Computed values

[PBEsol] ordered AlP0.5As0.5 in R3m, rhombohedral: cell volume (hexagonal axes) = 259.5 Å³, number of atoms in the cell = 12
[PET-OMAD-S (machine-learned potential)] PtNiSi2 in Pmn21, orthorhombic: unit cell volume = 107.5 Å³, number of atoms in the cell = 8, volume per atom = 13.43 Å³
[PBEsol] Sc3RuLi2 in P4/mmm: volume of the conventional unit cell (6 atoms) = 117.9 Å³
[r²SCAN+rVV10] CmBr3 in Cmcm, orthorhombic: volume of the conventional unit cell (16 atoms) = 467.5 Å³
[r²SCAN+rVV10] MgZn2Be2Te5 in I-42d, tetragonal: unit cell volume (Z = 8) = 2131 Å³, volume per atom = 26.64 Å³
[MACE-MPA-0 (machine-learned potential)] W3MoSi8 in Cmmm: volume of the unit cell = 324.5 Å³, number of formula units Z = 2
[PBEsol] ScPdAuSn in F-43m, cubic: unit cell volume (Z = 4) = 288.6 Å³
[HSE06] Sr2MgH2S2 in I4/mmm, tetragonal: conventional cell volume (14 atoms) = 267.5 Å³
[HSE06] Cu3Ta2O8 in P-1 (remark: not the ground state): cell volume (Z = 1) = 151.7 Å³
[r2SCAN] CeCoPH in P4/nmm, tetragonal: unit cell volume (8 atoms) = 114.3 Å³, volume per atom = 14.29 Å³
[vdW-DF3-opt2] PdZr2S4 in Cm, monoclinic: unit cell volume (Z = 2) = 289.9 Å³, volume per atom = 20.71 Å³
[MACE-MPA-0 (machine-learned potential)] Sr2CoZnO2S2 in P3m1, trigonal: unit cell volume = 154.0 Å³, number of formula units Z = 1, volume per atom = 19.25 Å³
[PBE+D3(BJ)] trigonal iridium ditelluride: volume of the unit cell = 71.06 Å³, number of formula units Z = 1, volume per atom = 23.69 Å³
[r2SCAN] LaY3In2 in Pmc21: unit cell volume (12 atoms) = 354.4 Å³
[r²SCAN+D3(BJ)-ATM] LiNbO2 in P63/mmc: unit cell volume (Z = 2) = 75.41 Å³
[r2SCAN] Ca2PdZrO6 in P21/m, monoclinic: volume of the unit cell = 732.0 Å³, number of atoms in the cell = 60
[PBEsol] CrRh3 in Pm-3m, cubic: volume of the conventional unit cell = 52.26 Å³, number of formula units Z = 1
[HISS] Nb4BC7 in P-6m2: volume of the unit cell = 105.5 Å³, number of atoms in the cell = 12
[r2SCAN] AgLiIn2Se4 in I-4: volume of the conventional unit cell (16 atoms) = 435.3 Å³
[LAK] Ca2LaCP in P4mm, tetragonal: unit cell volume = 131.0 Å³, number of atoms in the cell = 5
[SevenNet-l3i5 (machine-learned potential)] InAlN2 in P3m1, trigonal: unit cell volume = 53.19 Å³, number of formula units Z = 1
[PET-OMat-S (machine-learned potential)] argentous fluoride in P63/mmc, hexagonal: unit-cell volume (4 atoms) = 60.52 Å³, volume per atom = 15.13 Å³
[PBEsol] CoNiSi4 in I41/amd, tetragonal: unit cell volume = 303.3 Å³, number of atoms in the cell = 24, volume per atom = 12.64 Å³
[PET-MAD-S 1.6 (machine-learned potential)] NaLaI4 in Pmc21, orthorhombic: unit-cell volume (12 atoms) = 482.0 Å³, volume per atom = 40.16 Å³
[PBEsol] HfSc3Pd2Au6 in I4mm: unit cell volume (Z = 2) = 419.8 Å³
[PBEsol] In2Sb2AlP5 in Cm, monoclinic: volume of the unit cell (Z = 2) = 494.3 Å³
[r²SCAN+rVV10] Ba2EuBiO6 in R-3, rhombohedral: volume of the conventional unit cell (hexagonal axes) = 482.4 Å³, number of formula units Z = 3
[r2SCAN] PTaO4 in Cm, monoclinic: volume of the unit cell (Z = 2) = 162.0 Å³, volume per atom = 13.50 Å³
[PBEsol] W3Nb2MoRu3Ni3 in P-1: volume of the unit cell = 167.4 Å³, number of atoms in the cell = 12
[PBE] Bi2Al4O9 in Pbam: unit-cell volume = 370.7 Å³, number of atoms in the cell = 30
[MACE-MPA-0 (machine-learned potential)] Yb2CoNi3Si4 in C222, orthorhombic: conventional cell volume = 302.0 Å³, number of formula units Z = 2
[r²SCAN+rVV10] InTeS2 in R-3m, rhombohedral: unit-cell volume (hexagonal axes, 12 atoms) = 301.9 Å³, volume per atom = 25.16 Å³